Simulation summary

- chalcopyrite silver aluminum disulfide in I$\bar{4}$2d: DFT-r2SCAN modulus of rigidity 20.6 GPa, modulus of elasticity 56.2 GPa, Poisson's coefficient ν 0.37, density 3.89 g/cc, bulk modulus 70.1 GPa, universal anisotropic index 0.64; vs measured: density = 3.94 g/cm³ (chalcopyrite)
- Ca$_{2}$Zn$_{4}$AlGe$_{3}$ in P$\bar{4}$m2: DFT-r2SCAN modulus of rigidity 35.6 GPa, modulus of elasticity 91.3 GPa, Poisson's coefficient ν 0.28, density 5.16 g/cc, bulk modulus 69.2 GPa, universal anisotropic index 0.26
- RbCu$_{2}$(SO$_{4}$)$_{2}$(OH)·H$_{2}$O in Cm: DFT-r2SCAN modulus of rigidity 25 GPa, modulus of elasticity 63 GPa
- Mg$_{2}$NiRh$_{2}$PdZn$_{2}$ in P$\bar{4}$m2: DFT-r2SCAN modulus of rigidity 66.7 GPa, modulus of elasticity 174 GPa, Poisson's coefficient ν 0.30, density 8.33 g/cc, bulk modulus 146 GPa, universal anisotropic index 0.75
- B$_{3}$PS$_{2}$ in R3m: r²SCAN+rVV10 modulus of rigidity 58 GPa, modulus of elasticity 137 GPa
- Ti$_{4}$RuAg in P4/mmm: DFT-r2SCAN modulus of rigidity 73.9 GPa, modulus of elasticity 189 GPa, Poisson's coefficient ν 0.28, density 6.84 g/cc, bulk modulus 140 GPa, universal anisotropic index 0.44
- Zr$_{3}$S in I$\bar{4}$: DFT-r2SCAN modulus of rigidity 57.6 GPa, modulus of elasticity 149 GPa, Poisson's coefficient ν 0.29, density 6.51 g/cc, bulk modulus 121 GPa, universal anisotropic index 0.12
- FeMoF$_{6}$ in R$\bar{3}$: r²SCAN+U modulus of rigidity 29 GPa, modulus of elasticity 65 GPa